First-principles data

We ran r²SCAN on MoAl5 (space group R-3c) and found that its unit-cell volume (hexagonal axes, 36 atoms) is 545.8 Å³.
We ran rVV10 on ZnI2 (space group P42/nmc, #137) and found that its volume of the unit cell (6 atoms) is 217.8 Å³.
When SrHf20S12 (space group P2/m, #10) is calculated with PBEsol, the unit cell volume is 651.4 Å³, the number of atoms in the cell is 33 and the volume per atom is 19.74 Å³.
We ran rev-vdW-DF2 on Ti3S3SeTe2 (space group P31m, #157) and found that its volume of the conventional unit cell is 202.6 Å³ and its number of atoms in the cell is 9.